DFT results

r2SCAN meta-GGA predicts that NbSiBi (space group P4/nmm) has a lowest zone-center optical phonon frequency (negative if imaginary) of 81.68 cm⁻¹.
DFT (PBEsol) predicts that LiAuGe (space group P63/mmc) has a lowest zone-center optical phonon frequency (negative if imaginary) of 37.47 cm⁻¹, a basal-plane ρ_e-ph at 300 K of 21.17 μΩ cm, a phonon-limited electrical resistivity ρ_c at 300 K of 18.36 μΩ cm, an electron-phonon coupling constant λ of 0.741 and an electron mean free path at 300 K of 6.649 nm.
CHGNet 0.3.0 (machine-learned potential) predicts that zinc-blende aluminum arsenide (space group F-43m) (+0.75% isotropic strain within the (110) plane) has a lowest zone-center optical phonon frequency (negative if imaginary) of 189.9 cm⁻¹.
DFT (PBEsol) gives fluorite-type barium fluoride a lowest zone-center optical phonon frequency (negative if imaginary) of 182.9 cm⁻¹, a mean phonon thermal conductivity κ_ph at a temperature of 300 K of 6.482 W/m-K and a Tr(κ_L)/3 at 300 K with zero isotopic mass variance of 6.496 W/m-K. In experiments on it, the thermal conductivity is 0.11 W/(cm K), or 11 W/(m K) (fluorite, single crystal, 323 K).
DFT (PBE) predicts that B20 CoSi (space group P213) (+1.5% shear strain between [001] and [110]) has a lowest zone-center optical phonon frequency (negative if imaginary) of 187.7 cm⁻¹.
DFT (PBEsol) predicts that Ga2AlNP2 (space group Imm2) has a lowest zone-center optical phonon frequency (negative if imaginary) of 88.56 cm⁻¹, a mean phonon thermal conductivity κ_ph at a temperature of 300 K of 27.34 W/m-K and a Tr(κ_L)/3 at 300 K with zero isotopic mass variance of 27.96 W/m-K.
GFN1-xTB (tight binding) gives diamond cubic tin (-0.5% isotropic strain within the (001) plane) a lowest zone-center optical phonon frequency (negative if imaginary) of 213.8 cm⁻¹.
DFT (PBEsol) gives LiZnP (space group F-43m) a lowest zone-center optical phonon frequency (negative if imaginary) of 236.0 cm⁻¹ and a mean phonon thermal conductivity κ_ph at a temperature of 300 K of 10.17 W/m-K.